F-43m BN(110) on monolayer SnS2 | r2SCAN+rVV10 (remark: this method missed its lab check) | out-of-plane optical permittivity ε∞,⊥ of the film 4.47
P42/nmc ZrO2(101) on monolayer SnS2 | r2SCAN+rVV10 (remark: this method missed its lab check) | out-of-plane optical permittivity ε∞,⊥ of the film 5.11
I-42m Zr3GeO8(101) on Fm-3m Au(111) | r2SCAN+rVV10 (remark: this method missed its lab check) | out-of-plane optical permittivity ε∞,⊥ of the film 4.86
F-43m BN (110) grown on 1L-HfS2 | r2SCAN+rVV10 (remark: this method missed its lab check) | out-of-plane optical permittivity ε∞,⊥ of the film 4.47
R-3c Ga2O3 (0001) grown on 1L-MoSe2 | r2SCAN+rVV10 (remark: this method missed its lab check) | out-of-plane optical permittivity ε∞,⊥ of the film 3.94
P42/nmc ZrO2 (001) grown on Pnma NiSi (001) | r2SCAN+rVV10 (remark: this method missed its lab check) | out-of-plane optical permittivity ε∞,⊥ of the film 4.71
P63/mmc BN (0001) grown on Fm-3m Al (111) | r2SCAN+rVV10 (remark: this method missed its lab check) | out-of-plane optical permittivity ε∞,⊥ of the film 2.74